[r²SCAN+rVV10] CoTiTe2 (Cmce, no. 64): hull distance = 72 meV per atom, E_coh = 4.28 eV/atom, electronic DOS g(E_F) = 0.21 per eV per atom, γ_band = 1.96 mJ/(mol K²), mass density = 6.63 g/cc, formation energy with SOC = -0.545 eV/atom
[PBEsol+DMFT] V2Al3 (P4/m, no. 83): γ = 13.515 mJ/(mol K²)
[DFT (r2SCAN)] orthorhombic CaZrO3: heat capacity C_v at 50 K = 13.0 J/(mol K), heat capacity C_v at 100 K = 41.5 J/(mol K), heat capacity C_v at 200 K = 81.5 J/(mol K), heat capacity C_v at 298 K = 100.0 J/(mol K), heat capacity C_v at 600 K = 117.5 J/(mol K), heat capacity C_v at 1000 K = 122.0 J/(mol K); vs measured: heat capacity = 23.88 cal/(mol K) (298 K)
[PBEsol+DMFT] Ni2B (P63/mmc, no. 194): γ = 5.136 mJ/(mol K²)